Q: What does r2SCAN give for the (510) facet of Sc5O2 (C2/c)?
A: The surface energy is 1.16 J/m².

Q: What does r2SCAN give for the (113) facet of titanium dioxide (P42/nmc) (remark: perhaps lowered by a distortion)?
A: The surface energy is 0.88 J/m².
Experimentally, TiO2 (rutile, P42/mnm) has a mean surface energy of 2.2 J/m² (anhydrous surface).

Q: What does r2SCAN+rVV10 give for the (103) facet of bismuth oxytelluride (I4/mmm)?
A: The surface energy is 0.62 J/m².

Q: What does r2SCAN give for the (10-11) facet of BaZn2V2O8 (P-3) (outermost layer O, subsurface Zn)?
A: The surface energy is 0.42 J/m².

Q: What does r2SCAN give for the (110) facet of Ba2Ca3Si2N6 (C2/c)?
A: The surface energy is 0.92 J/m².

Task: estimate the r2SCAN result for the (101) facet of ScAl31Sb16P16 (C2).
Answer: surface energy 0.93 J/m²

Q: What does r2SCAN give for the (100) facet of fluorite-type copper dialuminide (outermost layer half a layer of Cu, subsurface 2 Al)?
A: The surface energy is 1.73 J/m².

Q: What does r2SCAN give for the (110) facet of orthorhombic zinc germanium nitride (Pna21) (outermost layer ZnN, subsurface Zn)?
A: The surface energy is 2.42 J/m².

Q: What does r2SCAN give for the (110) facet of Hf2Zn2GeSi (I4mm)?
A: The surface energy is 1.16 J/m².

Task: estimate the r2SCAN result for the (010) facet of Cs2MnS2 (Ibam).
Answer: surface energy 0.15 J/m²

Task: estimate the r2SCAN result for the (001) facet of Hf3ZnN (Cmcm).
Answer: surface energy 2.17 J/m²

Task: estimate the r2SCAN result for the (111) facet of L12 ScPd3 (outermost layer ScPd3, subsurface ScPd3).
Answer: surface energy 1.64 J/m²

Task: estimate the r2SCAN+rVV10 result for the (001) facet of Cs2RbAsTe3 (C2/c) (remark: perhaps lowered by a distortion).
Answer: surface energy 0.29 J/m²

Task: estimate the r2SCAN result for the (100) facet of Ca4Rh3H12 (Im-3m) (outermost layer half a layer of Ca4H2, subsurface H).
Answer: surface energy 1.12 J/m²

Task: estimate the r2SCAN result for the (111) surface of L12 TaIr3 (Pm-3m) (ending in TaIr3 over TaIr3).
Answer: surface energy 2.92 J/m²

Q: What does PBEsol give for the (111) surface of CoNi3Ge4 (Pm) (no spin)?
A: The surface energy is 1.68 J/m².

Q: What does r2SCAN give for the (001) surface of Pd5Cu2In2 (Cmcm)?
A: The surface energy is 1.43 J/m².

Q: What does r2SCAN give for the (100) surface of NiCu2Si (I-4m2) (3.6 Å film)?
A: The surface energy is 1.56 J/m².

Q: What does r2SCAN+U give for the (210) facet of perovskite potassium nickel trifluoride (outermost layer half a layer of KF, subsurface NiF2)?
A: The surface energy is 0.86 J/m².

Q: What does r2SCAN+rVV10 give for the (001) surface of TlGaI4 (P21/c) (ending in I over I)?
A: The surface energy is 0.17 J/m².

Task: estimate the r2SCAN result for the (210) facet of LiCaSb (Pnma) (outermost layer Sb, subsurface Ca).
Answer: surface energy 0.67 J/m²

Task: estimate the r2SCAN+rVV10 result for the (010) facet of BaSrTiSe4 (P21/m) (outermost layer Se, subsurface BaSrTiSe2).
Answer: surface energy 0.41 J/m²

Q: What does r2SCAN give for the (10-10) facet of SrNi2Ge (P63/mmc) (outermost layer half a layer of Ge, subsurface SrNi2)?
A: The surface energy is 1.39 J/m².

Task: estimate the r2SCAN result for the (10-11) facet of magnesium tantalate (P-31m).
Answer: surface energy 0.77 J/m²